Computed values

Ti4Mo2CoNi in I4/mmm, No. 139 | EAM (force field) | volume of the unit cell: 248.5 Å³ | number of atoms in the cell: 16
InCuSnBi in P3m1, No. 156 | rSCAN | volume of the unit cell (Z = 1): 100.9 Å³ | volume per atom: 25.22 Å³
Mg(NH3)(H5BN)2 in P21/c, No. 14 | r2SCAN+rVV10 | volume of the unit cell: 592.0 Å³ | number of formula units Z: 4 | volume per atom: 7.790 Å³
GeHfN2 in R-3m, No. 166 | r2SCAN+rVV10 | volume of the unit cell (hexagonal axes): 151.3 Å³ | number of atoms in the cell: 12 | volume per atom: 12.61 Å³
SrSiN2 in I-42d | r²SCAN | volume of the unit cell: 210.1 Å³ | number of atoms in the cell: 16
SbSeCl in P63mc, No. 186 | LDA | volume of the unit cell: 156.8 Å³ | number of atoms in the cell: 6
ScNi4B2 in P42/mnm | r²SCAN | volume of the unit cell (Z = 2): 143.1 Å³ | volume per atom: 10.22 Å³
antiperovskite Lu3AlC | HSE06 | volume of the unit cell (Z = 1): 107.1 Å³
Ti3Mn4Co5Ge4 in R3m, No. 160 | r²SCAN | volume of the unit cell (hexagonal axes, Z = 3): 580.3 Å³
La6N4TeS in C2/m | MACE-MPA-0 (machine-learned potential) | volume of the unit cell: 525.5 Å³ | number of atoms in the cell: 24 | volume per atom: 21.90 Å³
In2(SO4)3·5H2O in P-1 | r2SCAN+rVV10 | volume of the unit cell (64 atoms): 673.3 Å³
spinel Zn2SnO4 | OFR2 | volume of the unit cell (56 atoms): 646.8 Å³
C6H10BrNO2 in P-1, No. 2 | rVV10 | volume of the unit cell: 371.6 Å³ | number of formula units Z: 2
rock-salt KBr in Fm-3m | r2SCAN0 | volume of the unit cell: 287.2 Å³ | number of atoms in the cell: 8
Be2Sn2P2BiSb in P1, No. 1 | PBEsol | volume of the unit cell: 189.4 Å³ | number of formula units Z: 1
TiRuFeAl in F-43m, No. 216 | PBEsol | volume of the unit cell (Z = 4): 206.5 Å³
OsO2Cl2 in Fmmm | r2SCAN+D3(BJ) | volume of the unit cell: 380.0 Å³ | number of formula units Z: 4 | volume per atom: 19.00 Å³
RbK3Br4 in Cmmm | r2SCAN+rVV10 | volume of the unit cell: 580.3 Å³ | number of formula units Z: 2
Sc4Co7Ge6 in Im-3m, No. 229 | PBE | volume of the unit cell (Z = 2): 483.8 Å³ | volume per atom: 14.23 Å³
BaMnF4 in Cmc21, No. 36 | PBE | volume of the unit cell (24 atoms): 397.7 Å³
Mo2IrCuAl2 in F222, No. 22 | HSE06 | volume of the unit cell (Z = 4): 353.7 Å³
Cs2Mg2Zn6As3P3 in C2, No. 5 | SevenNet-l3i5 (machine-learned potential) | volume of the unit cell: 771.3 Å³ | number of formula units Z: 2
Lu2Rh3Ge in P63/mmc | r²SCAN | volume of the unit cell: 204.1 Å³ | number of atoms in the cell: 12
Rb2KLuBr6 in Fm-3m | r2SCAN+rVV10 | volume of the unit cell (40 atoms): 1514 Å³ | volume per atom: 37.86 Å³
sulvanite Cu3TaTe4 | rSCAN | volume of the unit cell (Z = 1): 211.8 Å³ | volume per atom: 26.48 Å³
Mg4Pt3AuAlGa in P1, No. 1 | PET-OMat-S (machine-learned potential) | volume of the unit cell: 181.3 Å³ | number of formula units Z: 1 | volume per atom: 18.13 Å³
W2MoS3Se3 in Cm, No. 8 | vdW-DF2 | volume of the unit cell (18 atoms): 399.2 Å³ | volume per atom: 22.18 Å³
Au2Bi2O2SSe in P4mm, No. 99 | vdW-DF2 | volume of the unit cell: 168.1 Å³ | number of atoms in the cell: 8
Pt2PdSn in P4/mmm | MACE-MPA-0 (machine-learned potential) | volume of the unit cell: 66.71 Å³ | number of formula units Z: 1
TiTe in P-6m2 | HSE06 | volume of the unit cell: 41.28 Å³ | number of atoms in the cell: 2
Sr2SnBiP2 in P4mm, No. 99 | r²SCAN | volume of the unit cell: 177.8 Å³ | number of atoms in the cell: 6
ordered Cs0.5Li0.5Cl in P4/nmm, No. 129 | MACE-MPA-0 (machine-learned potential) | volume of the unit cell (8 atoms): 236.4 Å³